First-principles data

r2SCAN meta-GGA predicts that EuIr2Ge2 (space group Fmmm) has a cell volume per atom of 18.3 Å³/atom.
r2SCAN meta-GGA predicts that AgBa$_2$CuGe$_6$ (space group Amm2) has a cell volume per atom of 22.1 Å³/atom.